PBEsol run on SrGeSeO6 [P312], on the lattice of SrGeTeO6 finished: lowest optical phonon frequency at Γ (imaginary shown as negative) = 109.5 1/cm, ε∞ (isotropic average) = 3.741, directionally averaged long-wavelength refractive index = 1.934, ne − no = -0.250
PET-OMat-S (machine-learned potential) run on rhombohedral Ga7P2As2Sb3 [R3m] finished: lowest optical phonon frequency at Γ (imaginary shown as negative) = 29.23 1/cm
HSE12s run on tetragonal WRuCu2 [I-4m2] finished: lowest optical phonon frequency at Γ (imaginary shown as negative) = 141.5 1/cm
MACE-MPA-0 (machine-learned potential) run on Gd3ScO [Pm-3m], +1.2% biaxial strain in the (001) plane (remark: not the ground state) finished: lowest optical phonon frequency at Γ (imaginary shown as negative) = 83.50 1/cm
BLYP run on SrIrO6I [P312] finished: lowest optical phonon frequency at Γ (imaginary shown as negative) = 61.39 1/cm
PBEsol run on cubic ZrRuFePb [F-43m], on the lattice of ZrRuFeSn finished: lowest optical phonon frequency at Γ (imaginary shown as negative) = 176.4 1/cm
PBEsol run on MgZn4Se3Te2 [Cm], +2% biaxial strain in the (001) plane finished: lowest optical phonon frequency at Γ (imaginary shown as negative) = 48.53 1/cm
rVV10 run on tetragonal Au2Bi2O2SSe [P4mm] finished: lowest optical phonon frequency at Γ (imaginary shown as negative) = -112.4 1/cm
PBEsol run on orthorhombic CaPd2Pt2Ag [Imm2] finished: lowest optical phonon frequency at Γ (imaginary shown as negative) = 59.78 1/cm
PBEsol run on tetragonal AuLi4 [I4/mmm], on the lattice of AuMg4 finished: lowest optical phonon frequency at Γ (imaginary shown as negative) = 44.93 1/cm
r2SCAN run on cubic La3CoSn [Pm-3m], +1.6% biaxial strain in the (111) plane finished: lowest optical phonon frequency at Γ (imaginary shown as negative) = 57.99 1/cm
PET-OMat-S (machine-learned potential) run on orthorhombic AlRhCu2Ni2 [Imm2] finished: lowest optical phonon frequency at Γ (imaginary shown as negative) = 11.63 1/cm
PET-MAD-S 1.6 (machine-learned potential) run on TaTiGe [Fmmm] finished: lowest optical phonon frequency at Γ (imaginary shown as negative) = 74.38 1/cm
PBEsol run on tetragonal SrCa3Cu2 [P4mm] finished: lowest optical phonon frequency at Γ (imaginary shown as negative) = 44.41 1/cm, ρab (phonon-limited, 300 K) = 19.26 micro-ohm cm, 300 K lattice-scattering resistivity along c = 17.28 micro-ohm cm, λe-ph = 0.276, electronic mean free path at T = 300 K = 8.947 nm
rVV10 run on monoclinic SbPTeSe2 [Cm] finished: lowest optical phonon frequency at Γ (imaginary shown as negative) = -97.12 1/cm
rVV10 run on orthorhombic C5H5Br2N [Pca21] finished: lowest optical phonon frequency at Γ (imaginary shown as negative) = 20.73 1/cm